Calculated properties

crystal & space group & theory & remark & B/G & speed of longitudinal sound waves [km/s] & speed of sound (transverse waves) [km/s] & mean sound velocity v$_{m}$ [km/s] & Debye characteristic temperature [K] & κ$_{min}$ [W/mK] \\
\hline
NiPt2Ge4 & R-3m & r2SCAN & metallic, and in good metals electrons carry most of the heat & 3.43 & 4.30 & 1.97 & 2.22 & 259 & 0.70 \\
N1 O2 Tl1 & P3$_{1}$21 & r2SCAN & - & 2.64 & 2.51 & 1.26 & 1.41 & 165 & 0.43 \\
F4 N2 V1 & P2/m & r2SCAN+U+rVV10 & - & 2.08 & 3.30 & 1.79 & 2.00 & 242 & 0.63 \\
Co1 Ge2 Rh1 Sr1 & I-4m2 & r2SCAN & metallic, and in good metals electrons carry most of the heat & 1.41 & 4.64 & 2.80 & 3.10 & 350 & 0.82 \\
Al3 Ca1 Mg9 & C2/m & r2SCAN & metallic, and in good metals electrons carry most of the heat & 1.66 & 6.44 & 3.72 & 4.13 & 438 & 0.98 \\
Co4 Pt1 Sc5 & P4/mmm & r2SCAN & metallic, and in good metals electrons carry most of the heat & 1.69 & 5.34 & 3.07 & 3.41 & 403 & 1.0 \\
Ge2 La2 N1 Y2 & I4/mmm & r2SCAN & - & 1.64 & 4.96 & 2.87 & 3.19 & 325 & 0.70 \\
Ho3 Os1 & Pnma & r2SCAN & metallic, and in good metals electrons carry most of the heat & 2.17 & 3.23 & 1.72 & 1.93 & 194 & 0.43 \\
Mn1 S1 Te1 & F-43m & r2SCAN & - & 1.96 & 3.40 & 1.88 & 2.09 & 218 & 0.49 \\
Ag8GaAl4 & Amm2 & r2SCAN & metallic, and in good metals electrons carry most of the heat & 2.87 & 4.35 & 2.12 & 2.38 & 278 & 0.73 \\
agricolaite (K$_{4}$UO$_{2}$(CO$_{3}$)$_{3}$) & - & r2SCAN & - & 2.08 & 3.90 & 2.11 & 2.36 & 284 & 0.74 \\
Ag2 Mg1 Mn1 O4 & P2/m & r2SCAN+U & - & 2.99 & 5.73 & 2.75 & 3.10 & 404 & 1.2 \\
In2 La3 Sr1 & Pmm2 & r2SCAN & metallic, and in good metals electrons carry most of the heat & 1.81 & 3.34 & 1.88 & 2.10 & 193 & 0.38 \\
Pt2 Rh1 Ru1 & R3m & r2SCAN & metallic, and in good metals electrons carry most of the heat & 2.43 & 5.08 & 2.62 & 2.93 & 358 & 0.97 \\
Pt1 Si1 Yb1 & Pnma & r2SCAN & metallic, and in good metals electrons carry most of the heat & 2.47 & 4.01 & 2.06 & 2.31 & 261 & 0.65 \\
Ga1 Ni6 Zn5 & P2/m & r2SCAN & metallic, and in good metals electrons carry most of the heat & 2.36 & 5.49 & 2.86 & 3.20 & 420 & 1.2 \\
Ag1 S4 Y1 Zr1 & Imma & r2SCAN & - & 2.71 & 4.89 & 2.43 & 2.73 & 283 & 0.66 \\
Ag4 Mg2 Sc1 Y1 & R-3m & r2SCAN & metallic, and in good metals electrons carry most of the heat & 2.92 & 4.15 & 2.01 & 2.26 & 248 & 0.62 \\
F3 In1 Mg1 & C2/m & r2SCAN+rVV10 & - & 1.75 & 3.25 & 1.85 & 2.06 & 244 & 0.61 \\
Hf1 Ni1 P1 Ta1 & P2$_{1}$/m & r2SCAN & metallic, and in good metals electrons carry most of the heat & 1.84 & 5.41 & 3.04 & 3.38 & 407 & 1.0 \\
Sn6 V6 Zr1 & P6/mmm & r2SCAN & metallic, and in good metals electrons carry most of the heat & 1.28 & 5.41 & 3.34 & 3.69 & 417 & 0.97 \\
Al1 Ni9 Sc2 & P4/mmm & r2SCAN & metallic, and in good metals electrons carry most of the heat & 2.05 & 6.18 & 3.36 & 3.75 & 489 & 1.4 \\
Zr4AgIn & Cmmm & r2SCAN & metallic, and in good metals electrons carry most of the heat & 3.19 & 4.22 & 1.98 & 2.23 & 238 & 0.58 \\
Ag1 Au1 F6 & P312 & r2SCAN & - & 3.10 & 3.04 & 1.44 & 1.62 & 197 & 0.55 \\